Simulation summary

- tetragonal In2SbAs (space group No. 115): SevenNet-0 (machine-learned potential) unit cell volume 131.9 Å³, number of formula units Z 1, volume per atom 32.98 Å³
- A15 Cr3Pt (space group Pm-3n): DFT (PBEsol) unit cell volume 98.21 Å³, number of formula units Z 2
- cristobalite-type boron arsenate: r2SCAN+rVV10 unit cell volume (12 atoms) 134.0 Å³
- tetragonal TaPd2Al (space group No. 123): PET-OMat-S (machine-learned potential) unit cell volume (4 atoms) 61.39 Å³, volume per atom 15.35 Å³
- monoclinic ZnCo2MnO4 (space group No. 6): r2SCAN+U+rVV10 unit cell volume (Z = 1) 97.12 Å³
- monoclinic KGeF3 (space group No. 11): r2SCAN meta-GGA unit cell volume 184.0 Å³, number of formula units Z 2
- wurtzite aluminum arsenide (space group No. 186): PBE+D3(BJ) unit cell volume 91.05 Å³, number of atoms in the cell 4
- natrotantite (Na2Ta4O11): HSE06 hybrid DFT unit cell volume (hexagonal axes, Z = 6) 1218 Å³
- double perovskite Sr2InSbO6: r2SCAN meta-GGA unit cell volume (20 atoms) 267.6 Å³
- tetragonal BaAg2InSn (space group No. 119): SCAN+rVV10 unit cell volume (10 atoms) 261.7 Å³
- rhombohedral CuPF4 (space group No. 166): TPSS unit cell volume (hexagonal axes, Z = 3) 219.3 Å³
- cubic HfMoCo4 (space group No. 216): DFT (PBEsol) unit cell volume (Z = 4) 294.4 Å³